We ran r²SCAN+U+rVV10 on KMgFe$_2$Cl$_8$ (C2/m, no. 12) and found that its mean Bader basin volume (K) is 22.3 Å³, its mean Bader basin volume (Mg) is 5.5 Å³, its mean Bader basin volume (Fe) is 12.2 Å³ and its mean Bader basin volume (Cl) is 31.6 Å³.